With GGA-PBEsol, we obtain for monoclinic Ti2TaCu3 (P2/m) a wavenumber of the lowest-lying optical phonon at the Brillouin zone centre (negative if imaginary) of 86.54 cm⁻¹, a dimensionless electron–phonon coupling λ_el-ph of 0.752 and a mean free path l_e of conduction electrons at room temperature of 2.845 nm.
With r²SCAN+rVV10, we obtain for Sn2Ge2SSe3 (Pm) (+3% biaxial strain in the (001) plane) a wavenumber of the lowest-lying optical phonon at the Brillouin zone centre (negative if imaginary) of 38.66 cm⁻¹.
With EAM (force field), we obtain for PdNi2Al (P4/mmm) a wavenumber of the lowest-lying optical phonon at the Brillouin zone centre (negative if imaginary) of 126.9 cm⁻¹.
Calculations on moncheite (PtTe2) (uniaxial ε_[11-20] = +1%, ε_⊥ = 0) with DFT-LDA yield a wavenumber of the lowest-lying optical phonon at the Brillouin zone centre (negative if imaginary) of 99.76 cm⁻¹.
Calculations on monoclinic PbBe2ZnSe4 (Pm) with HSE06 hybrid DFT yield a wavenumber of the lowest-lying optical phonon at the Brillouin zone centre (negative if imaginary) of 38.71 cm⁻¹.
Calculations on hexagonal VIrCo (P6_3/mmc) (biaxially strained by -0.75% in the (0001) plane) with r2SCAN meta-GGA yield a wavenumber of the lowest-lying optical phonon at the Brillouin zone centre (negative if imaginary) of 127.7 cm⁻¹.
With HSE06+D3, we obtain for orthorhombic C6H3I3 (P2_12_12_1) (pressurized to 4.5 GPa) a wavenumber of the lowest-lying optical phonon at the Brillouin zone centre (negative if imaginary) of 32.40 cm⁻¹.
With r2SCAN meta-GGA, we obtain for rhombohedral Al2NP (R3m) (pressurized to 5 GPa) a wavenumber of the lowest-lying optical phonon at the Brillouin zone centre (negative if imaginary) of 159.9 cm⁻¹.
With MACE-MPA-0 (machine-learned potential), we obtain for triclinic CdHg5S2Se4 (P1) a wavenumber of the lowest-lying optical phonon at the Brillouin zone centre (negative if imaginary) of 21.51 cm⁻¹.
Calculations on hexagonal Sr2PdCuAs2 (P-6m2) with GGA-PBEsol yield a wavenumber of the lowest-lying optical phonon at the Brillouin zone centre (negative if imaginary) of 70.45 cm⁻¹ and a c-axis resistivity due to electron-phonon scattering at room temperature of 2780 μΩ·cm.
Calculations on tetragonal ordered PbSe0.25Te0.75 (P4/mmm) with SevenNet-0 (machine-learned potential) yield a wavenumber of the lowest-lying optical phonon at the Brillouin zone centre (negative if imaginary) of -26.93 cm⁻¹.
With HSE06 hybrid DFT, we obtain for Rb2VI3F (Immm) (on the lattice of K2VI3F) a wavenumber of the lowest-lying optical phonon at the Brillouin zone centre (negative if imaginary) of 30.79 cm⁻¹.
With PET-OMat-S (machine-learned potential), we obtain for Sr2AuCuP2 (P-6m2) a wavenumber of the lowest-lying optical phonon at the Brillouin zone centre (negative if imaginary) of 68.93 cm⁻¹.
With AM05, we obtain for MnSnF6 (Fm-3m) (remark: not the ground state) a wavenumber of the lowest-lying optical phonon at the Brillouin zone centre (negative if imaginary) of -60.84 cm⁻¹.
With MACE-MPA-0 (machine-learned potential), we obtain for orthorhombic Ti2NbAl5 (Pmm2) a wavenumber of the lowest-lying optical phonon at the Brillouin zone centre (negative if imaginary) of 148.1 cm⁻¹.
Calculations on MgRuGa (Pmmm) (+1.6% biaxial strain in the (100) plane) with GGA-PBEsol yield a wavenumber of the lowest-lying optical phonon at the Brillouin zone centre (negative if imaginary) of 139.1 cm⁻¹.
With PET-OMAD-S (machine-learned potential), we obtain for orthorhombic Ag2HgPbS2Te2 (Fmm2) a wavenumber of the lowest-lying optical phonon at the Brillouin zone centre (negative if imaginary) of 23.13 cm⁻¹.
Calculations on orthorhombic W4C3 (Cmmm) with PET-MAD-S 1.6 (machine-learned potential) yield a wavenumber of the lowest-lying optical phonon at the Brillouin zone centre (negative if imaginary) of 95.63 cm⁻¹.
Calculations on Co2C (Pnnm) with r2SCAN meta-GGA yield a wavenumber of the lowest-lying optical phonon at the Brillouin zone centre (negative if imaginary) of 136.2 cm⁻¹.
Calculations on tetragonal ordered Cs1.5Rb0.5Te (P-4m2) ((001)-plane biaxial strain: +1.5%, cell clamped out of plane) with vdW-DF3-opt1 yield a wavenumber of the lowest-lying optical phonon at the Brillouin zone centre (negative if imaginary) of 37.24 cm⁻¹.
Calculations on trigonal ordered AlAs0.25Sb0.75 (P3m1) with DFT-LDA yield a wavenumber of the lowest-lying optical phonon at the Brillouin zone centre (negative if imaginary) of 43.03 cm⁻¹.
Calculations on tetragonal TaSc2Ru3 (P4/mmm) (in the unit cell of TaTi2Ru3) with r2SCAN meta-GGA yield a wavenumber of the lowest-lying optical phonon at the Brillouin zone centre (negative if imaginary) of 97.49 cm⁻¹.
With N12, we obtain for tetragonal LaYCdZn (P4mm) a wavenumber of the lowest-lying optical phonon at the Brillouin zone centre (negative if imaginary) of 90.85 cm⁻¹.
Calculations on KAgF6 (R-3m) (at 3 GPa) with r2SCAN meta-GGA yield a wavenumber of the lowest-lying optical phonon at the Brillouin zone centre (negative if imaginary) of -71.26 cm⁻¹, an average high-frequency dielectric constant of 3.080 and a n_∞ (orientational average) of 1.755.